DFT results

## monoclinic La2Cu2Al (C2/c, no. 15)
r²SCAN results
reflectance at a wavelength of 450 nm: 54 %
reflectance at a wavelength of 550 nm: 62 %
reflectance at a wavelength of 633 nm: 64 %
reflectance at a wavelength of 650 nm: 64 %